We ran HSE on Cs₂LuScSe₄ in R3̄m and found that its unit-cell volume (hexagonal axes) is 728.7 Å³ and its number of formula units Z is 3.

We ran r²SCAN on Zr4Fe3Rh in Pmmm and found that its unit-cell volume is 134.7 Å³, its number of atoms in the cell is 8 and its volume per atom is 16.84 Å³.

We ran PBE+D3(BJ) on Sn₂S₃Se in Pm and found that its cell volume is 281.2 Å³ and its number of formula units Z is 2.

When PtIn in P63/mmc is calculated with TPSS, the volume of the unit cell is 81.97 Å³ and the number of atoms in the cell is 4.

When BaLa₂O₄ in Cmcm is calculated with MACE-MPA-0 (machine-learned potential), the cell volume V (Z = 4) is 521.5 Å³ and the volume per atom is 18.62 Å³.

We ran GGA-PBE on TaMnCo₂As₂ in P4̄m2 and found that its unit-cell volume is 90.84 Å³, its number of atoms in the cell is 6 and its volume per atom is 15.14 Å³.

We ran r²SCAN on La₂Ni₄AgSn₃ in P4̄m2 and found that its conventional cell volume (Z = 1) is 199.9 Å³.

We ran SCAN on KAlSe₂ in R3̄m and found that its unit cell volume (hexagonal axes) is 284.2 Å³, its number of formula units Z is 3 and its volume per atom is 23.69 Å³.

We ran r2SCAN+rVV10 on RbTaS₃ in P6₃mc and found that its unit-cell volume is 258.0 Å³ and its number of formula units Z is 2.

When BaTeI in Immm is calculated with GGA-PBEsol, the volume of the unit cell is 501.0 Å³ and the number of formula units Z is 4.

We ran vdW-DF3-opt2 on Hf₃Sc₂Zn in P4/mmm and found that its volume of the conventional unit cell (Z = 1) is 123.8 Å³ and its volume per atom is 20.63 Å³.

We ran revPBE on osbornite (titanium nitride) and found that its conventional cell volume is 78.13 Å³, its number of atoms in the cell is 8 and its volume per atom is 9.766 Å³.

When KBaLaI6 in P312 is calculated with r²SCAN, the volume of the conventional unit cell (Z = 1) is 547.5 Å³.

We ran r²SCAN on SnHg₂Zn₂Se₅ in R3m and found that its volume of the unit cell (hexagonal axes, Z = 3) is 836.9 Å³.

We ran r²SCAN on VMn₈Si₂B₉ in Cmcm and found that its conventional cell volume (80 atoms) is 693.6 Å³.

We ran r²SCAN on PrZnAsO in P4/nmm and found that its unit-cell volume is 150.3 Å³ and its number of atoms in the cell is 8.

We ran PET-MAD-S 1.6 (machine-learned potential) on Pd₅GeSi₄ in P4/mmm and found that its unit cell volume (10 atoms) is 144.8 Å³.

We ran PET-OMat-S (machine-learned potential) on PtSi₄ in P4/nbm and found that its cell volume is 153.8 Å³, its number of formula units Z is 2 and its volume per atom is 15.38 Å³.

When SiO₂ (silica) in Cc is calculated with non-SCC DFTB (tight binding), the cell volume V (Z = 8) is 343.3 Å³ and the volume per atom is 14.30 Å³.

When CsKSSe in P3m1 is calculated with HSE, the cell volume V (4 atoms) is 154.6 Å³.

We ran r²SCAN on Sr2CaWO6 in C2/m and found that its unit-cell volume is 277.7 Å³, its number of formula units Z is 2 and its volume per atom is 13.88 Å³.

We ran r²SCAN on Cu₂GeTeS₂ in Cc and found that its volume of the conventional unit cell is 500.2 Å³ and its number of formula units Z is 4.

We ran PET-OMat-S (machine-learned potential) on Ca₂PtNi₃ in R3̄m and found that its unit cell volume (hexagonal axes) is 293.1 Å³ and its number of formula units Z is 3.

When wurtzite beryllium sulfide in P6₃mc is calculated with r2SCAN+rVV10, the volume of the unit cell (4 atoms) is 57.45 Å³.